Computed values

BiMg3O5 (space group P1) by r2SCAN+rVV10 => volume of the unit cell (36 atoms) 429.1 Å³
ordered Mg0.8Zn0.2O (space group No. 139) by rigid-ion Morse (force field) => volume of the unit cell 188.7 Å³, number of atoms in the cell 20
VBaS3 (space group No. 36) by r2SCAN => volume of the unit cell (20 atoms) 466.6 Å³
CoAcSbO6 (space group No. 5) by r2SCAN+U => volume of the unit cell (18 atoms) 244.8 Å³
Pb3IrLa (space group No. 107) by PBEsol => volume of the unit cell 281.2 Å³, number of formula units Z 2
PbZrY (space group No. 129) by r2SCAN => volume of the unit cell 161.3 Å³, number of formula units Z 2
Y3AgS (space group Pnma) by r2SCAN => volume of the unit cell 511.2 Å³, number of formula units Z 4, volume per atom 25.56 Å³
VB3 (space group No. 166) by PBE => volume of the unit cell (hexagonal axes) 187.7 Å³, number of atoms in the cell 24
Ti2MoPd (space group P4/mmm) by EAM (force field) => volume of the unit cell (4 atoms) 66.61 Å³
SbGa3AlP5 (space group No. 160) by r2SCAN => volume of the unit cell (hexagonal axes) 663.6 Å³, number of formula units Z 3, volume per atom 22.12 Å³
Ba4SnH10 (space group I4/m) by PET-MAD-S 1.6 (machine-learned potential) => volume of the unit cell 564.6 Å³, number of formula units Z 2
YGd (space group No. 187) by PET-OMat-S (machine-learned potential) => volume of the unit cell (2 atoms) 65.92 Å³
CuAgO2 (space group No. 12) by PBE => volume of the unit cell 107.8 Å³, number of formula units Z 2, volume per atom 13.47 Å³
Sr2BiF8 (space group Immm) by r2SCAN => volume of the unit cell (Z = 2) 306.2 Å³, volume per atom 13.92 Å³
ZrGeO4 (space group I41/amd) by r2SCAN => volume of the unit cell (Z = 4) 282.7 Å³, volume per atom 11.78 Å³
EuCsS2 (space group No. 194) by HISS => volume of the unit cell (8 atoms) 239.2 Å³
RbK3Ge2As4 (space group No. 8) by PBEsol => volume of the unit cell 618.9 Å³, number of formula units Z 2
wurtzite BeO by WC => volume of the unit cell 27.73 Å³, number of atoms in the cell 4
ordered AlP0.875As0.125 (space group No. 160) by GFN1-xTB (tight binding) => volume of the unit cell (hexagonal axes, 48 atoms) 1031 Å³
WZrTe4 (space group No. 7) by PET-MAD-S 1.6 (machine-learned potential) => volume of the unit cell (12 atoms) 334.8 Å³
SnZnCdO4 (space group No. 51) by PBE => volume of the unit cell (14 atoms) 188.0 Å³, volume per atom 13.43 Å³
LiReO4 (space group I41cd) by HSE06 => volume of the unit cell (Z = 16) 1457 Å³
Ga4In2Te3Se3 (space group No. 8) by rev-vdW-DF2 => volume of the unit cell 703.1 Å³, number of atoms in the cell 24
Au by PET-OMat-S (machine-learned potential) => volume of the unit cell 71.76 Å³, number of atoms in the cell 4
Cu3S4 (space group No. 227) by r2SCAN => volume of the unit cell 917.5 Å³, number of atoms in the cell 56, volume per atom 16.38 Å³
Li2GeO3 (space group No. 9) by MACE-MPA-0+D3(BJ) (machine-learned potential) => volume of the unit cell (24 atoms) 257.1 Å³, volume per atom 10.71 Å³
Sr2Ba2AsSe2I (space group No. 10) by PET-OMat-S+D3(BJ) (machine-learned potential) => volume of the unit cell (Z = 1) 282.7 Å³, volume per atom 35.33 Å³
W3PN2 (space group No. 155) by PET-MAD-S 1.6 (machine-learned potential) => volume of the unit cell (hexagonal axes, 18 atoms) 215.2 Å³
corundum-type V2O3 by PBEsol (remark: doubtful) => volume of the unit cell (hexagonal axes, Z = 6) 281.3 Å³
NbTaK2O6 (space group No. 38) by PBEsol => volume of the unit cell 255.0 Å³, number of formula units Z 2, volume per atom 12.75 Å³
Zr2MoSe3Te3 (space group No. 8) by BEEF-vdW (remark: not the ground state) => volume of the unit cell 521.9 Å³, number of atoms in the cell 18
Cu2AuLa (space group No. 63) by PET-MAD-S 1.6 (machine-learned potential) => volume of the unit cell (16 atoms) 306.4 Å³